L12 Ni3Mn in Pm-3m | PW91 | M_tot per f.u.: 4.75 μ_B
murdochite-type Cu₆PbO₈ | DFT (r2SCAN) | M_tot per f.u.: 0.00 μ_B
AgAcO₂ in R3̄m | DFT (r2SCAN) | M_tot per f.u.: 0.00 μ_B
AcHf2N3 in Immm | DFT (r2SCAN) | M_tot per f.u.: 0.00 μ_B
Tc₃La₄O₁₂ in R3̄ | hybrid DFT (HSE06) | M_tot per f.u.: 0.00 μ_B
MnMgLa₂O₆ in P2₁/c | DFT (PBE) | M_tot per f.u.: 0.00 μ_B
scandium aluminate perovskite | PBE0 | M_tot per f.u.: 0.00 μ_B
Ge4NbN7 in F-43m | DFT (r2SCAN) | M_tot per f.u.: 0.00 μ_B
Hf₂CdSrO₆ in Cmcm | DFT (r2SCAN) | M_tot per f.u.: 0.00 μ_B
CrGeSbO6 in P42nm | r2SCAN+U | M_tot per f.u.: 0.00 μ_B
alpha-strontium diphosphate | r2SCAN+rVV10 | M_tot per f.u.: 0.00 μ_B
Fe₂CrP₃ in Pnma | DFT (r2SCAN) | M_tot per f.u.: 0.00 μ_B
FeLaSe₃ in Pm3̄m | DFT (LDA) (remark: another spin order may be lower) | M_tot per f.u.: 2.50 μ_B
cobalt diiodide in P4/mmm | DFT (LDA) (remark: not the ground state) | M_tot per f.u.: 2.25 μ_B
murchisite (Cr5S6) in P-31c | DFT (r2SCAN) | M_tot per f.u.: 3.40 μ_B
Cd₂BaLi₃ in P6/mmm | DFT (PBEsol) | M_tot per f.u.: 0.00 μ_B
YAsTe in P4/nmm | r2SCAN+rVV10 | M_tot per f.u.: 0.00 μ_B
Ti₂La₂SiO₉ in P2₁/c | DFT (r2SCAN) | M_tot per f.u.: 0.00 μ_B
Ta₃Te₂ in I4/mmm | r2SCAN+rVV10 | M_tot per f.u.: 0.00 μ_B
OsTi₁₀Sb₅ in I422 | DFT (r2SCAN) | M_tot per f.u.: 0.00 μ_B
GaCr in Pm3̄m | DFT (PBEsol) | M_tot per f.u.: 0.00 μ_B
IrFe₃Sc₂ in P6₃/mmc | DFT (r2SCAN) | M_tot per f.u.: 6.39 μ_B
Mn₂Pd₃Fe₃ in Pmmm | DFT (PBEsol) (remark: not the ground state) | M_tot per f.u.: 16.50 μ_B
La4GaSi3 in Pmm2 | DFT (r2SCAN) | M_tot per f.u.: 0.00 μ_B
CuTl₃Br₉ in Cc | r2SCAN+U+rVV10 | M_tot per f.u.: 1.00 μ_B
germanium monohydride in P3̄m1 | r2SCAN+rVV10 | M_tot per f.u.: 0.00 μ_B
Pd₈CuCa₇Te₈O₄₈ in P1̄ | r2SCANh (remark: the magnetic order is undecided) | M_tot per f.u.: 1.00 μ_B
CoNbW₆Ta₂ in Amm2 | hybrid DFT (HSE06) (remark: another spin order may be lower) | M_tot per f.u.: 2.06 μ_B
MnInAl2 in P4/nmm | DFT (r2SCAN) (remark: the magnetic order is undecided) | M_tot per f.u.: 0.3 μ_B
UAsTe in I4/mmm | DFT (LDA) (remark: other calculations of this phase find no net moment) | M_tot per f.u.: 1.77 μ_B
AlTiAu₂ in Fm3̄m | OFR2 | M_tot per f.u.: 0.00 μ_B
ZnZr6Cl12 in R-3 | DFT (r2SCAN) | M_tot per f.u.: 0.00 μ_B